CdZn5Te6 (space group P-4m2) / PET-OMat-S (machine-learned potential) / mean lattice thermal conductivity at 300 K: 6.963 W/(m K) / lattice thermal conductivity across the c axis at 300 K: 7.832 W/(m K) / lattice thermal conductivity along the c axis at 300 K: 5.225 W/(m K) / mean lattice thermal conductivity at 300 K with a single isotope of each element: 7.131 W/(m K)
SrCu2Al2 (space group I4/mmm) / r2SCAN / colour CIELAB (L*): 86 / colour CIELAB (a*): -1 / colour CIELAB (b*): 8 / colour CIELAB (C*): 8
Fe3GaN (space group Cmcm) / r2SCAN / magnetisation: 0.51 T / spin polarisation at Fermi level: -21 %
Ag7Zr6F31 (space group R-3), -0.5% uniaxial strain along [11-20] / PBEsol / mean electron effective mass: 0.68 electron masses
zinc telluride/Hg0.0625Cd0.9375Se0.875Te0.125 heterojunction on a (001) ZnTe substrate / HSE06 with spin–orbit coupling / electron barrier from the first layer into the second: -1.414 eV / hole barrier from the first layer into the second: 0.530 eV / computed first layer's gap: 1.989 eV / computed second layer's gap: 1.104 eV
Ba3Sr3S2Se4 (space group Cm) / LDA (remark: doubtful: it includes the strain energy of another functional's geometry) / energy of mixing from Ba3SSe2 and Sr3SSe2 in the P-3m1 structure: 22.09 meV/atom
Sc2GaS4 (space group Fd-3m) / r2SCAN / formation energy: -1.73 eV per atom
Ti2Au6Zn (space group C2/m) / r2SCAN / colour CIELAB (L*): 76 / colour CIELAB (a*): 2 / colour CIELAB (b*): -3 / colour CIELAB (C*): 4
La2Ag3ZnAl4 (space group P-4m2) / r2SCAN / electrons per atom (filled shells, Zn 3d): 9.9 / band centre from the Fermi level (filled shells, Zn 3d): -7.35 eV / electrons per atom (filled shells, Al 3p): 2.5 / band centre from the Fermi level (filled shells, Al 3p): -2.36 eV
Te2P2Se (space group R-3m) / r2SCAN+D3(BJ) / lowest optical phonon at the zone centre (negative if imaginary): 60.60 cm⁻¹
La3Ir2Ga3 (space group C2/m), 193Ir Mössbauer resonance / r2SCAN / isomer shift against Ir metal (Ir): 1.17 mm/s
Ta2Pt9Ag (space group P4/mmm) / r2SCAN / resistivity times mean free path along worst axis: 26.6 ×10⁻¹⁶ Ω m²
Ti3MnPd4 (space group P4/mmm) / r2SCAN / nearest neighbours (Ti–Pd): 2.61 Å / nearest neighbours (Ti–Mn): 2.76 Å
Ta7W5 (space group Cmmm) / r2SCAN / lattice constant a: 6.486 Å / lattice constant b: 19.59 Å / lattice constant c: 3.228 Å / density: 17.70 g/cm³ / mean distance to the nearest neighbour: 2.786 Å
HgBeSe2 (space group I-42d), native Be interstitial (Be_i) / DD-RSH-CAM (remark: further charges may be stable) / transition level above valence band (+2/0): 2.08 eV / transition level below conduction band (+2/0): 0.09 eV
SrAl4O7 (space group C2/c), Al 2p3/2 core level / HSE06 / binding energy from the valence band top: 71.14 eV